At the DFT (r2SCAN) level, the (110) facet of Ti2NbTl [P4/mmm] shows a work function of 4.40 eV.
According to DFT (r2SCAN), the (0001) facet of hexagonal MnPtGa [P6_3/mmc] has a work function of 3.76 eV.
At the DFT (r2SCAN) level, the (11-20) facet of hexagonal MnCoSi shows a work function of 4.69 eV.
At the DFT (r2SCAN) level, the (001) facet of Cu3SiTe4 [I-42m] shows a work function of 5.13 eV.
At the DFT (PBEsol) level, a film, in (110) orientation, of Sn (tin) (about 8 Å thick, with Ge for the outermost Sn) shows a work function of 4.06 eV.
According to DFT (r2SCAN), the (10-14) facet of Gd2CCl [R-3m] (top layer Gd, then CCl) has a work function of 2.82 eV.
At the DFT (r2SCAN) level, the (10-10) facet of MgAl2B6 [P6/mmm] (4.5 Å film) shows a work function of 5.06 eV.
According to DFT (r2SCAN), the (111) facet of La3InB [Pm-3m] (top layer B, then La3In) has a work function of 3.85 eV.
According to DFT (r2SCAN), the (130) facet of Ba3Pt2O7 [Cc] (top layer Ba, then Ba3O2) has a work function of 2.78 eV.
At the DFT (r2SCAN) level, the (11-20) facet of ScNi5 [P6/mmm] shows a work function of 4.37 eV.
At the r2SCAN+rVV10 level, the (110) facet of La3ZnO [Imma] (top layer O, then La) shows a work function of 3.19 eV.
At the DFT (r2SCAN) level, the (110) facet of CuAuSn [I4/mmm] (top layer Cu, then AuSn) shows a work function of 4.43 eV.
According to DFT (r2SCAN), the (0001) facet of Ca2Ni3CuSi2 [P3m1] (top layer Cu, then Si) has a work function of 4.78 eV.
According to DFT (r2SCAN), the (001) surface of Ba2SrRuO6 [I4/m] (ending in SrRuO4 over O) has a work function of 3.82 eV.
At the r2SCAN+D4 level, the (112) facet of YSbSe [P4/nmm] shows a work function of 4.10 eV.
According to DFT (r2SCAN), the (110) facet of La9Ru4In5 [I4/mmm] (top layer LaIn3, then 4 La) has a work function of 3.63 eV.
At the DFT (r2SCAN) level, the (001) facet of ScRuSn [I4/mmm] (top layer ScSn, then 2 Ru) shows a work function of 4.02 eV.
At the DFT (r2SCAN) level, the (101) facet of Ti2Pt3 [Cmcm] shows a work function of 4.22 eV.
According to DFT-LDA, the (110) facet of Zr2TaRh [P4/mmm] (4.6 Å film) has a work function of 3.35 eV.
According to r2SCAN+D3(BJ)-ATM, the (100) facet of BaRu2O6 [Pbam] (9.0 Å film) has a work function of 4.85 eV.
According to DFT (r2SCAN), the (101) surface of SrMg2PtAu [I4mm] (ending in half a plane of Sr over Mg) has a work function of 2.86 eV.
According to DFT (r2SCAN), the (101) facet of Pd5HgSe [P4/mmm] (top layer a half layer of Pd, then Pd and Pd) has a work function of 4.54 eV.
According to DFT (r2SCAN), the (110) facet of La2MgCu2 [P4/mbm] (top layer Cu, then La2Cu2) has a work function of 3.75 eV.
According to DFT (r2SCAN), the (010) surface of Ba3Nb16O23 [Cmmm] has a work function of 2.45 eV.